First-principles data

| Compound | Space group | System | measured | Method | Remark | Result |
|---|---|---|---|---|---|---|
| Rb$_{3}$AuO(110) [Pm-3m] deposited on Si(110) [Fd-3m] | - | - | - | r2SCAN+rVV10 | - | ideal work of separation 0.597 J/m^2; closest atomic contact across the interface 3.57 Å |
| orthorhombic Sc$_{4}$SbTe$_{3}$ | Cmmm, No. 65 | neutral scandium self-interstitial, 32-site supercell | - | r2SCAN | - | DOS within ~0.4 eV of E$_{F}$ 0.681 states/eV per atom |
| orthorhombic BaSi$_{6}$ON$_{8}$ | Imm2, No. 44 | - | - | r2SCAN | - | C11 291 GPa; C12 132 GPa; C13 74.3 GPa; C22 409 GPa; C23 82.4 GPa; C33 362 GPa |
| MgO | P3m1 | - | MgO (Fm-3m): band gap 7.83 eV | r2SCAN | - | computed band-gap energy 4.28 eV |
| perovskite CaMnO$_{3}$ | Pnma, No. 62 | - | - | r2SCAN+U, at 300 K with vibrations | - | r2SCAN+U volume at 300 K including vibrational effects 10.44 A^3/atom |
| L10 AgAu | P4/mmm | - | - | r2SCAN | - | intrinsic resistivity at 300 K 2.7 μΩ-cm |
| HfW$_{2}$(100) [Fd-3m] deposited on MgS(100) [Fm-3m] | - | - | - | r2SCAN+rVV10 | this method failed a lab check: work of separation | ideal work of separation 2.26 J/m^2 |
| WSe$_{2}$(0001) [P6$_{3}$/mmc] deposited on AgCoO$_{2}$(0001) [P6$_{3}$/mmc] | - | - | - | r2SCAN+rVV10 | - | ideal work of separation 0.920 J/m^2; closest atomic contact across the interface 2.43 Å; interface dipole barrier 0.0149 eV |
| monoclinic CsRbVSe$_{3}$ | C2/m, No. 12 | - | - | HSE06 | - | computed band-gap energy 2.25 eV |
| monoclinic CuCd$_{2}$NpO$_{6}$ | C2/m, No. 12 | - | - | r2SCAN shifted to the HSE06 gap | - | long-wavelength index of refraction 2.23; clamped-ion dielectric permittivity ε(∞) 4.99; n(589 nm) 2.35; Δn (long-wavelength limit) 0.136; birefringence at 589 nm 0.199; Abbe number V$_{d}$ 11 |
| tetragonal Zr$_{4}$FeAu | P4/mcc, No. 124 | - | - | r2SCAN | - | electron occupation of the 4d subshell per zirconium atom 3.1; band center ε_4d − E$_{F}$ of occupied Zr states -1.51 eV; electron occupation of the 3d subshell per iron atom 6.9; band center ε_3d − E$_{F}$ of occupied Fe states -1.93 eV; electron occupation of the 5d subshell per gold atom 9.5; band center ε_5d − E$_{F}$ of occupied Au states -5.57 eV |
| orthorhombic MgTe$_{2}$O$_{5}$ | Pbcn, No. 60 | oxygen self-interstitial, in the growth regime where the defect forms most readily | - | r2SCAN with HSE06 band edges | further charges may be stable | E$_{f}$(q = 0, E$_{F}$ = E$_{VBM}$) 2.02 eV; E$_{f}$(q = -1, E$_{F}$ = E$_{VBM}$) 3.23 eV; E$_{f}$(q = -2, E$_{F}$ = E$_{VBM}$) 4.65 eV |
| orthorhombic BaNpO$_{4}$ | Pbcm, No. 57 | - | - | r2SCAN+rVV10 | without scattering by spins | r2SCAN phonon thermal conductivity in the a direction at 300 K from Boltzmann transport theory 2.64 W/(m K); r2SCAN lattice thermal conductivity κ$_{L}$ in the b direction at 300 K from the phonon Boltzmann equation 4.12 W/(m K); κ$_{L}$,c(300 K) from DFT (r2SCAN) + phonon BTE 4.30 W/(m K); lattice contribution to the thermal conductivity at 300 K (directional average, single isotope per element, r2SCAN + BTE) 3.71 W/(m K); max. principal κ$_{L}$ (300 K, BTE, r2SCAN) 4.30 W/(m K) |
| hexagonal MnPtAl | P6$_{3}$/mmc, No. 194 | - | - | r2SCAN | - | bulk modulus B 154 GPa |
| tetragonal RaGdMn$_{2}$O$_{5}$ | P4/mmm, No. 123 | - | - | r2SCAN+U | - | net spin moment 0.78 μB per atom |
| hexagonal La$_{2}$O$_{3}$ | P-3m1, No. 164 | lanthanum–oxygen divacancy | - | HSE06 | v_La–v_O(-5) may not be converged | binding energy (positive means attraction) for $\mathrm{Vac_{La}}$[-3] + $\mathrm{Vac_{O}}$[-2] ⇌ ($\mathrm{Vac_{La}}$-$\mathrm{Vac_{O}}$)[-5] -0.59 eV |
| monoclinic LaY$_{7}$O$_{12}$ | C2/c, No. 15 | (La_Y + Y_La) defect complex, charge: 0 | - | r2SCAN | - | ΔE for site exchange of a nearby atom pair -0.04 eV |
| Mn3Co3Ge2As | P-62m | - | - | r2SCAN | - | enthalpy of formation -0.24 eV atom⁻¹ |
| MnAlCrO$_{4}$ spinel | Imma, No. 74 | evaluated at temperature T = 600 K | - | r2SCAN+U | - | ω at 50% κ$_{ph}$ accumulation (100 nm grains) 116 cm-1; ω at 90% κ$_{ph}$ accumulation (100 nm grains) 322 cm-1 |
| orthorhombic PNF$_{2}$ | Cmc2$_{1}$, No. 36 | vacant nitrogen site | - | r2SCAN+rVV10 with HSE06 band edges | - | zero-phonon transition energy for hole capture by the q = -1 defect 3.88 eV; Franck–Condon shift for hole capture at charge -1 1.33 eV; average vibrational quantum for hole capture by a center of charge -1 67 meV; ΔE$_{b}$ (classical, nonradiative hole capture, q = -1) 1.22 eV; peak photon energy emitted if hole capture by the -1 charge state is radiative 2.55 eV; full width at half maximum of the emission band at 300 K for hole capture at charge -1 0.76 eV |
| cubic NaBa$_{4}$Bi$_{3}$O$_{12}$ | Im-3m, No. 229 | mobile holes (h⁺) | - | r2SCAN + spin-orbit coupling | The undoped crystal's own electrons and holes change the coefficient by 10 μV/K or more up to 10¹⁸ per cm³ at 900 K, and the second set's often at heavier doping and lower temperature too. Those values hang on the gap, and on giving electrons and holes the same relaxation time. r2SCAN usually makes a gap too narrow. HSE06 gives these bands a gap of 2.13 eV | (PF/τ)_max (300 K) 25 ×10¹⁰ W/(m K² s); (PF/τ)_max (600 K) 38 ×10¹⁰ W/(m K² s); (PF/τ)_max (900 K) 39 ×10¹⁰ W/(m K² s) |
| tetragonal HfTaMnRu | P4mm, No. 99 | - | - | r2SCAN | - | Hf-5d N(E$_{F}$) per eV per Hf atom 0.14; Ta-5d N(E$_{F}$) per eV per Ta atom 0.15; Mn-3d N(E$_{F}$) per eV per Mn atom 0.17; Ru-4d N(E$_{F}$) per eV per Ru atom 0.13 |
| Ba4Nb2O9 | P-3m1 | - | - | r2SCAN | - | niobium electric field gradient (V$_{zz}$) 4.23 ×10²¹ V/m²; quadrupole asymmetry parameter for niobium 0.00; magnitude of C$_{Q}$(Nb) 32.7 MHz; max. NQR freq. (Nb) 5.45 MHz |
| rhombohedral K$_{2}$CdNiCl$_{6}$ | R-3m, No. 166 | - | - | r2SCAN+U+rVV10 | - | electron occupation of the 3p subshell per chlorine atom 5.7; Cl 3p-band center vs. VBM (occupied states) -1.72 eV |